NaLi3Be2S4 [No. 8], pressurized to 8 GPa
functional: DFT (r2SCAN)
lowest optical phonon at the zone centre (negative if imaginary): 155.9 cm⁻¹

MgLaNi2P2 [No. 164], under biaxial strain of -0.5% in the (11-20) plane
functional: MACE-MPA-0 (machine-learned potential)
lowest optical phonon at the zone centre (negative if imaginary): 95.39 cm⁻¹

V3Mn [Cmmm]
functional: DFT (PBEsol)
lowest optical phonon at the zone centre (negative if imaginary): 138.6 cm⁻¹

Y2AuGe [No. 38]
functional: DFT (PBEsol)
lowest optical phonon at the zone centre (negative if imaginary): 83.99 cm⁻¹

Ca2Pb3O8 [No. 12], pressurized to 15 GPa
functional: DFT (r2SCAN)
lowest optical phonon at the zone centre (negative if imaginary): 65.38 cm⁻¹
mean electronic relative permittivity: 4.156
long-wavelength refractive index (mean over directions): 2.039

ordered BeS0.5Se0.5 [No. 115], pressurized to 1.5 GPa
functional: DFT (r2SCAN)
lowest optical phonon at the zone centre (negative if imaginary): 192.1 cm⁻¹

ordered HgS0.25Te0.75 [No. 160]
functional: DFT (PBEsol)
lowest optical phonon at the zone centre (negative if imaginary): 16.09 cm⁻¹

Mg3Te2S [Cc], -0.75% biaxial strain in the (001) plane
functional: DFT (PBEsol)
lowest optical phonon at the zone centre (negative if imaginary): 40.30 cm⁻¹
mean electronic relative permittivity: 5.309
long-wavelength refractive index (mean over directions): 2.304

Cd2Zn4S3Se3 [No. 156], under biaxial strain of +1% in the (10-10) plane
functional: hybrid DFT (HSE06)
lowest optical phonon at the zone centre (negative if imaginary): 29.21 cm⁻¹

CaPdAl6 [No. 123], under biaxial strain of -0.8% in the (001) plane
functional: hybrid DFT (HSE06)
lowest optical phonon at the zone centre (negative if imaginary): 110.3 cm⁻¹

HgZn2In2O6 [No. 160]
functional: MACE-MPA-0 (machine-learned potential)
lowest optical phonon at the zone centre (negative if imaginary): 25.03 cm⁻¹

CsCl-type potassium hydride [No. 221], under biaxial strain of -2.4% in the (001) plane
functional: DFT (r2SCAN)
lowest optical phonon at the zone centre (negative if imaginary): 476.3 cm⁻¹
mean electronic relative permittivity: 2.939
long-wavelength refractive index (mean over directions): 1.714
birefringence (extraordinary less ordinary index): 0.008
experimental value: unstrained KH (Fm-3m): refractive index = 1.453 (at 589 nm, 298 K)

Li2CdSnBr6 [No. 146], under biaxial strain of -1.5% in the (10-10) plane
functional: DFT (r2SCAN)
lowest optical phonon at the zone centre (negative if imaginary): 50.85 cm⁻¹

HgZnSn2Sb4 [No. 82]
functional: DFT (PBEsol)
lowest optical phonon at the zone centre (negative if imaginary): 30.42 cm⁻¹

ordered AgBr0.2I0.8 [No. 139], at the lattice parameters of Na5BrI4
functional: DFT (r2SCAN)
lowest optical phonon at the zone centre (negative if imaginary): -37.74 cm⁻¹
mean electronic relative permittivity: 5.447
long-wavelength refractive index (mean over directions): 2.334
birefringence (extraordinary less ordinary index): -0.041

MgTe [R3m]
functional: DFT (r2SCAN)
lowest optical phonon at the zone centre (negative if imaginary): 37.72 cm⁻¹
mean lattice thermal conductivity at 300 K: 14.64 W/(m K)
lattice thermal conductivity across the c axis at 300 K: 14.66 W/(m K)
lattice thermal conductivity along the c axis at 300 K: 14.58 W/(m K)
mean lattice thermal conductivity at 300 K with a single isotope of each element: 15.49 W/(m K)

MgCu2GeSeTe3 [Cm], on the lattice of MgCu2SiSeTe3
functional: PET-MAD-S 1.6+D3(BJ) (machine-learned potential)
lowest optical phonon at the zone centre (negative if imaginary): 48.03 cm⁻¹

LaAg4In [F-43m]
functional: hybrid DFT (HSE06)
lowest optical phonon at the zone centre (negative if imaginary): 50.94 cm⁻¹

Ca2MgS3 [P-3m1]
functional: DFT (PBEsol)
lowest optical phonon at the zone centre (negative if imaginary): 128.2 cm⁻¹
mean electronic relative permittivity: 5.373
long-wavelength refractive index (mean over directions): 2.318
birefringence (extraordinary less ordinary index): 0.002

MgGe2S2Se [No. 139]
functional: PET-OMAD-S (machine-learned potential)
lowest optical phonon at the zone centre (negative if imaginary): -86.74 cm⁻¹

Ta2Zr2Ru [No. 139]
functional: MACE-MPA-0 (machine-learned potential)
lowest optical phonon at the zone centre (negative if imaginary): 70.22 cm⁻¹

CaAg4P2 [Cmmm]
functional: MACE-MPA-0 (machine-learned potential)
lowest optical phonon at the zone centre (negative if imaginary): 65.53 cm⁻¹

Li5AgCu4 [No. 65]
functional: PET-OMat-S (machine-learned potential)
lowest optical phonon at the zone centre (negative if imaginary): 60.30 cm⁻¹

Mg3Rh2NiIn3 [No. 189]
functional: SevenNet-l3i5 (machine-learned potential)
lowest optical phonon at the zone centre (negative if imaginary): 68.86 cm⁻¹